First-principles data

DFT (r2SCAN) gives YSc4Ag5 (space group P4/mmm) an intraband plasma frequency of 4.61 eV, a Fermi velocity v$_F$ (rms) of 4.98 ×10⁵ m/s, a ρ$_{0λ}$ product of 12.2 ×10⁻¹⁶ Ω m², a smallest principal plasma frequency of 3.63 eV, a largest intraband plasma frequency of 5.02 eV and a ρλ along the most favorable axis of 10.3 ×10⁻¹⁶ Ω m². DFT (r2SCAN) gives Ba$_{12}$RhPd$_6$ (space group R$\bar{3}$, No. 148) an intraband plasma frequency of 1.81 eV, a Fermi velocity v$_F$ (rms) of 2.64 ×10⁵ m/s, a ρ$_{0λ}$ product of 42.0 ×10⁻¹⁶ Ω m², a smallest principal plasma frequency of 1.67 eV, a largest intraband plasma frequency of 1.87 eV and a ρλ along the most favorable axis of 39.7 ×10⁻¹⁶ Ω m². DFT (r2SCAN) gives Y2CoPt3Ga4 (space group P-4m2) an intraband plasma frequency of 3.56 eV, a Fermi velocity v$_F$ (rms) of 3.92 ×10⁵ m/s, a ρ$_{0λ}$ product of 16.5 ×10⁻¹⁶ Ω m², a smallest principal plasma frequency of 3.04 eV, a largest intraband plasma frequency of 3.79 eV and a ρλ along the most favorable axis of 14.1 ×10⁻¹⁶ Ω m². DFT (r2SCAN) gives Pd$_4$B (space group C2/c, No. 15) an intraband plasma frequency of 5.22 eV, a Fermi velocity v$_F$ (rms) of 7.03 ×10⁵ m/s, a ρ$_{0λ}$ product of 13.1 ×10⁻¹⁶ Ω m², a smallest principal plasma frequency of 4.89 eV, a largest intraband plasma frequency of 5.68 eV and a ρλ along the most favorable axis of 11.3 ×10⁻¹⁶ Ω m². DFT (r2SCAN) gives VMo$_2$B$_2$ (space group P4/mbm, No. 127) an intraband plasma frequency of 4.47 eV, a Fermi velocity v$_F$ (rms) of 4.06 ×10⁵ m/s, a ρ$_{0λ}$ product of 11.4 ×10⁻¹⁶ Ω m², a smallest principal plasma frequency of 3.39 eV, a largest intraband plasma frequency of 4.92 eV and a ρλ along the most favorable axis of 9.88 ×10⁻¹⁶ Ω m². DFT (r2SCAN) gives Co$_8$Cu (space group I4/mmm, No. 139) an intraband plasma frequency of 6.87 eV, a Fermi velocity v$_F$ (rms) of 5.61 ×10⁵ m/s, a ρ$_{0λ}$ product of 7.61 ×10⁻¹⁶ Ω m², a smallest principal plasma frequency of 6.83 eV, a largest intraband plasma frequency of 6.94 eV and a ρλ along the most favorable axis of 6.59 ×10⁻¹⁶ Ω m². DFT (r2SCAN) gives Mg14ZrSn (space group Amm2) an intraband plasma frequency of 3.96 eV, a Fermi velocity v$_F$ (rms) of 5.54 ×10⁵ m/s, a ρ$_{0λ}$ product of 18.8 ×10⁻¹⁶ Ω m², a smallest principal plasma frequency of 3.33 eV, a largest intraband plasma frequency of 4.31 eV and a ρλ along the most favorable axis of 16.4 ×10⁻¹⁶ Ω m². DFT (r2SCAN) gives ZrTi2Ni3PdAs4 (space group Pm) an intraband plasma frequency of 0.99 eV, a Fermi velocity v$_F$ (rms) of 2.03 ×10⁵ m/s, a ρ$_{0λ}$ product of 106 ×10⁻¹⁶ Ω m², a smallest principal plasma frequency of 0.79 eV, a largest intraband plasma frequency of 1.16 eV and a ρλ along the most favorable axis of 75.5 ×10⁻¹⁶ Ω m². DFT (r2SCAN) predicts that MgZr$_6$In (space group P4/mmm, No. 123) has an intraband plasma frequency of 2.89 eV, a Fermi velocity v$_F$ (rms) of 2.73 ×10⁵ m/s, a ρ$_{0λ}$ product of 17.6 ×10⁻¹⁶ Ω m², a smallest principal plasma frequency of 2.84 eV, a largest intraband plasma frequency of 2.91 eV and a ρλ along the most favorable axis of 17.2 ×10⁻¹⁶ Ω m². r²SCAN+U predicts that Ca$_3$CmTi$_4$O$_{12}$ (space group Pm, No. 6) has an intraband plasma frequency of 1.70 eV, a Fermi velocity v$_F$ (rms) of 2.92 ×10⁵ m/s, a ρ$_{0λ}$ product of 50.2 ×10⁻¹⁶ Ω m², a smallest principal plasma frequency of 1.50 eV, a largest intraband plasma frequency of 1.91 eV and a ρλ along the most favorable axis of 42.4 ×10⁻¹⁶ Ω m². DFT (r2SCAN) gives LaNb$_4$O$_6$ (space group P4/mmm, No. 123) an intraband plasma frequency of 3.23 eV, a Fermi velocity v$_F$ (rms) of 3.64 ×10⁵ m/s, a ρ$_{0λ}$ product of 19.3 ×10⁻¹⁶ Ω m², a smallest principal plasma frequency of 2.04 eV, a largest intraband plasma frequency of 3.69 eV and a ρλ along the most favorable axis of 15.5 ×10⁻¹⁶ Ω m². DFT (r2SCAN) predicts that Ti$_2$Cu$_2$AuZn$_2$ (space group R$\bar{3}$m, No. 166) has an intraband plasma frequency of 2.54 eV, a Fermi velocity v$_F$ (rms) of 3.32 ×10⁵ m/s, a ρ$_{0λ}$ product of 27.4 ×10⁻¹⁶ Ω m², a smallest principal plasma frequency of 2.33 eV, a largest intraband plasma frequency of 2.64 eV and a ρλ along the most favorable axis of 25.4 ×10⁻¹⁶ Ω m². r²SCAN+rVV10 predicts that Ag2AsSe5 (space group P1) has an intraband plasma frequency of 1.44 eV, a Fermi velocity v$_F$ (rms) of 2.16 ×10⁵ m/s, a ρ$_{0λ}$ product of 55.0 ×10⁻¹⁶ Ω m², a smallest principal plasma frequency of 1.21 eV, a largest intraband plasma frequency of 1.80 eV and a ρλ along the most favorable axis of 37.0 ×10⁻¹⁶ Ω m². DFT (r2SCAN) gives RhIrSi (space group F$\bar{4}$3m, No. 216) an intraband plasma frequency of 8.41 eV, a Fermi velocity v$_F$ (rms) of 7.23 ×10⁵ m/s and a ρ$_{0λ}$ product of 5.75 ×10⁻¹⁶ Ω m². DFT (r2SCAN) predicts that Sc$_2$CoGa (space group Fm$\bar{3}$m, No. 225) has an intraband plasma frequency of 1.86 eV, a Fermi velocity v$_F$ (rms) of 2.54 ×10⁵ m/s and a ρ$_{0λ}$ product of 38.8 ×10⁻¹⁶ Ω m². DFT (r2SCAN) predicts that TiNiSn (titanium nickel stannide) (space group Pnma, No. 62) has an intraband plasma frequency of 2.08 eV, a Fermi velocity v$_F$ (rms) of 2.04 ×10⁵ m/s, a ρ$_{0λ}$ product of 24.4 ×10⁻¹⁶ Ω m², a smallest principal plasma frequency of 1.92 eV, a largest intraband plasma frequency of 2.26 eV and a ρλ along the most favorable axis of 20.6 ×10⁻¹⁶ Ω m².